Computed values

formula & space group & theory & result \\
\hline
Ti5SiO12 & P1 & PBEsol & unit cell volume (18 atoms) 318.4 Å³ \\
YHfIr$_2$Al & No. 119 & PBEsol & cell volume (10 atoms) 193.3 Å³ \\
zinc-blende SnC & No. 216 & LDA & unit cell volume (8 atoms) 121.9 Å³ \\
BaAg$_2$S$_2$ & No. 164 & r2SCAN+rVV10 & conventional cell volume 118.2 Å³; number of formula units Z 1; volume per atom 23.64 Å³ \\
VTiC$_2$ & No. 187 & PBE & volume of the unit cell (Z = 1) 38.42 Å³ \\
Ta$_2$NbMo$_8$ & No. 12 & r2SCAN & conventional cell volume (22 atoms) 356.4 Å³ \\
α-quartz SiO2 & P3221 & r2SCAN & unit cell volume (Z = 3) 113.8 Å³; volume per atom 12.65 Å³ \\
NaGeSb & No. 156 & MS2 & unit cell volume 82.26 Å³; number of formula units Z 1 \\
K$_2$TlInI$_4$ & No. 10 & MACE-MPA-0 (machine-learned potential) & conventional cell volume 365.9 Å³; number of atoms in the cell 8 \\
ordered Hf$_{0.5}$Ti$_{0.5}$Ta$_3$Si$_2$ & No. 38 & r2SCAN+SOC & cell volume V 387.9 Å³; number of atoms in the cell 24 \\
NaMgTlF$_4$ & No. 107 & LDA & unit-cell volume 193.7 Å³; number of atoms in the cell 14 \\
Pt$_2$S$_3$ & No. 166 & optB86b-vdW & conventional cell volume (hexagonal axes, Z = 6) 537.3 Å³ \\